* AgSeF6 (Fm-3m): r²SCAN minimum selenium–fluorine bond distance d_min 1.86 angstrom, minimum silver–fluorine bond distance d_min 2.28 angstrom
* PdSiSe3 (C2/m): r2SCAN + spin-orbit coupling (remark: The undoped crystal's own electrons and holes change the coefficient by 10 μV/K or more up to 10¹⁸ per cm³ at 900 K, and the second set's often at heavier doping and lower temperature too. Those values hang on the gap, and on giving electrons and holes the same relaxation time. r2SCAN usually makes a gap too narrow) Seebeck coefficient along the most conductive principal axis at 600 K without doping -836 μV K⁻¹, Seebeck coefficient along the most conductive principal axis at 900 K without doping -578 μV K⁻¹, Seebeck coefficient α without doping (second most conductive axis, T = 600 K) -662 μV K⁻¹, Seebeck coefficient α without doping (second most conductive axis, T = 900 K) -478 μV K⁻¹
* CaV4O10 (Pmm2): r2SCAN+U and HSE06 effective e33 along the optimum direction 0.12 C/m2, maximum longitudinal piezoelectric strain coefficient 3.0 pC/N, maximum shear piezoelectric charge constant 7.7 pC/N, hydrostatic piezoelectric strain coefficient (magnitude) 2.5 pC/N, maximum longitudinal piezoelectric voltage coefficient g33* 54.4 mV m/N, maximum thickness-mode electromechanical coupling coefficient k_t² 0.6 %
* silver aluminium diselenide (AgAlSe2) (P42/m), positive charge carriers (holes): HSE06 + spin-orbit coupling S at carrier concentration 1e+18 cm⁻³ and T = 300 K 513 μV K⁻¹, S at carrier concentration 1e+19 cm⁻³ and T = 300 K 316 μV K⁻¹, S at carrier concentration 1e+20 cm⁻³ and T = 300 K 139 μV K⁻¹, S at carrier concentration 1e+21 cm⁻³ and T = 300 K 35 μV K⁻¹
* WCo2B4 (Immm): r2SCAN, harmonic r2SCAN-calculated lowest optical vibrational frequency at Γ (minus sign for imaginary modes) 152 cm⁻¹, highest Γ-point phonon frequency without LO-TO splitting (r2SCAN) 833 cm⁻¹, DFT (r2SCAN) frequency of the lowest-lying period-doubling lattice mode (imaginary taken as negative) 87 cm⁻¹, largest-magnitude imaginary frequency in the r2SCAN phonon spectrum (shown as negative, 0 if none) 0 cm⁻¹, highest phonon frequency calculated with r2SCAN 840 cm⁻¹, centre of gravity of the r²SCAN vibrational density of states 440 cm⁻¹
* C4H4Cl2HgN2O (P21/c), at 1.5 GPa: HSE06+D3 longest C–neighbour distance in the first coordination sphere 1.367 angstrom, volumetric strain -9.291 %
* a-Ge10Se27Te63: r2SCAN with HSE06's shift (remark: a learned potential made the glass) refractive index at a wavelength of 1550 nm 4.199
* K3BiBr6 (P21/c): r2SCAN+rVV10 DOS effective mass md* of the conduction band 2.6 mₑ, effective DOS Nc (T = 300 K) 1e+20 cm⁻³, splitting between the lowest and second-lowest conduction bands 0.00 eV, hole effective mass 4.9 mₑ, hole DOS effective mass 6.7 mₑ, Nv at 300 K 4.4e+20 cm⁻³
* CsCoO2 (P4/nmm): r²SCAN (remark: not the ground state) net spin moment 1.00 μ_B/atom
* iron monoboride (FeB) (I41/amd), (001)-oriented surface, outermost layer Fe, subsurface B: r²SCAN mean of the two principal surface stresses (tension positive) 2.4 N/m
* Ca2PbCoCl8 (P2/m): r2SCAN+U+rVV10 DOS effective mass md* of the conduction band 20 mₑ, effective DOS Nc (T = 300 K) 2.3e+21 cm⁻³, CB1–CB2 separation within the CBM spin channel 0.53 eV, hole effective mass 1.4 mₑ, hole DOS effective mass 1.8 mₑ, Nv at 300 K 6.3e+19 cm⁻³
* barium diuranate (BaU2O7) (I41/amd): r2SCAN shifted to the HSE06 gap n(E ⊥ c) at 589 nm 2.18, refractive index nc at 589 nm 1.90
* SrCuCl4 (I4/mcm): SevenNet-l3i5 (machine-learned potential) (remark: not the ground state) B0 34 GPa
* SrCaF4 (R-3m), Ca_i center: r2SCAN with HSE06 band edges (remark: further charges may be stable) no-phonon line energy for hole trapping by the defect in charge state +1 8.06 eV, reorganization energy for hole capture by the q = +1 defect 0.93 eV, ⟨ħω⟩ (h⁺ capture, initial q = +1) 48 meV, Huang–Rhys factor (lower bound) for hole capture in the +1 charge state 19.5, classical energy barrier for hole capture by multiphonon emission at charge +1 13.56 eV, luminescence band maximum for radiative capture of a hole by the defect with charge +1 7.12 eV
* Ca3BiAs (Pmmn): r2SCAN + spin-orbit coupling (remark: The undoped crystal's own electrons and holes change the coefficient by 10 μV/K or more up to 10¹⁹ per cm³ at 900 K, and the second set's often at heavier doping and lower temperature too. Those values, of which some even have their sign reversed, hang on the gap, and on giving electrons and holes the same relaxation time. r2SCAN usually makes a gap too narrow. HSE06 gives these bands a gap of 0.90 eV) Seebeck tensor component Saa at 600 K without doping -53 μV K⁻¹, Seebeck tensor component Saa at 900 K without doping -54 μV K⁻¹, Seebeck coefficient along b at zero doping and T = 600 K 502 μV K⁻¹, Seebeck coefficient along b at zero doping and T = 900 K 342 μV K⁻¹, intrinsic c-axis thermopower at 600 K -878 μV K⁻¹, intrinsic c-axis thermopower at 900 K -650 μV K⁻¹
* bixbyite diindium trioxide (Ia-3), Zr_In–O_i center: HSE total magnetic moment in charge state +2 1 μ_B, total magnetic moment in charge state +1 0 μ_B, total magnetic moment in charge state -1 0 μ_B
* MgPt7Si2 (I4/mmm): r²SCAN ε2^inter(3 eV) 13, ε2^inter(5 eV) 6.4
* ScCo4Sn4Ge2 (I-42m): r²SCAN mean atomic spin moment of cobalt including its induced spin density 0.27 μ_B
* V5Mo (Cmmm): r²SCAN lowest ω_opt(Γ) (< 0 if imaginary) 155.1 cm⁻¹
* Li2CoP2O7 (C2/c): HSE theoretical minimum direct band gap 4.76 eV
* HoAgSe2 (I41md): r²SCAN mean Bader effective charge QB of Ag 0.39 e, mean Bader effective charge QB of Ho 1.92 e, mean Bader effective charge QB of Se -1.16 e
* orthorhombic tricopper germanide, +1.5% biaxial strain in the (001) plane: r²SCAN lowest ω_opt(Γ) (< 0 if imaginary) 100.9 cm⁻¹
* C12H14O2S (P21): r2SCAN + spin-orbit coupling spin splitting of the valence band 0.00 meV, spin-orbit-induced spin splitting in the conduction band 0.00 meV
* Cs3NbTeS3 (R3m): r2SCAN+rVV10 formation energy from the elements -1.36 eV per atom